Computed values

| Compound | Space group | Case | Theory | Remark | Result |
|---|---|---|---|---|---|
| Al0.933V0.067Sb | F-43m | random alloy | r2SCAN+rVV10 | - | average magnitude of the local V spin moment (atomic spheres) 2.08 Bohr magnetons |
| V<sub>0.5</sub>Cr<sub>0.5</sub>Si<sub>2</sub> | P6<sub>2</sub>22, hexagonal | disordered solid solution | DFT (r2SCAN) | - | average magnitude of the local Cr spin moment (atomic spheres) 0.27 Bohr magnetons; average magnitude of the local V spin moment (atomic spheres) 0.22 Bohr magnetons |
| TaIr<sub>0.75</sub>Co<sub>2.25</sub> | Pm-3m, cubic | disordered solid solution | DFT (r2SCAN) | - | average magnitude of the local Ta spin moment (atomic spheres) 0.25 Bohr magnetons; average magnitude of the local Co spin moment (atomic spheres) 1.05 Bohr magnetons; average magnitude of the local Ir spin moment (atomic spheres) 0.06 Bohr magnetons |
| Zn0.625Mg0.375V2O4 | I41/a | random alloy | r2SCAN+U | - | average magnitude of the local V spin moment (atomic spheres) 1.50 Bohr magnetons |
| Zr<sub>0.625</sub>V<sub>0.375</sub>O<sub>2</sub> | P2<sub>1</sub>/c, monoclinic | disordered solid solution | DFT (r2SCAN) | The cell didn't keep the structure that is given, since its atoms lie 0.33 Å (rms) from their sites, so its values are those of a distorted form | average magnitude of the local V spin moment (atomic spheres) 0.77 Bohr magnetons |
| LaCu<sub>0.25</sub>Al<sub>0.75</sub>O<sub>3</sub> | R-3c, rhombohedral | disordered solid solution | DFT (r2SCAN) | - | average magnitude of the local Cu spin moment (atomic spheres) 0.94 Bohr magnetons |
| Mo1.5Co0.5B | I4/mcm | random alloy | DFT (r2SCAN) | - | average magnitude of the local Co spin moment (atomic spheres) 1.36 Bohr magnetons |
| Ni<sub>0.667</sub>Cu<sub>0.333</sub>Nb<sub>2</sub>O<sub>6</sub> | Pbcn, orthorhombic | disordered solid solution | r2SCAN+U | The cell didn't keep the structure that is given, since the atoms of one kind of site moved 0.08 Å together, so its values are those of a distorted form | average magnitude of the local Cu spin moment (atomic spheres) 0.71 Bohr magnetons; average magnitude of the local Ni spin moment (atomic spheres) 1.70 Bohr magnetons |
| Mn<sub>3</sub>Ni<sub>0.25</sub>Cu<sub>0.75</sub>N | Pm-3m, cubic | disordered solid solution | DFT (r2SCAN) | - | average magnitude of the local Mn spin moment (atomic spheres) 3.07 Bohr magnetons; average magnitude of the local Ni spin moment (atomic spheres) 0.54 Bohr magnetons |
| Mn<sub>0.75</sub>Ta<sub>0.25</sub>CoGe | Pnma, orthorhombic | disordered solid solution | DFT (r2SCAN) | - | average magnitude of the local Mn spin moment (atomic spheres) 3.65 Bohr magnetons; average magnitude of the local Co spin moment (atomic spheres) 0.92 Bohr magnetons; average magnitude of the local Ge spin moment (atomic spheres) 0.06 Bohr magnetons |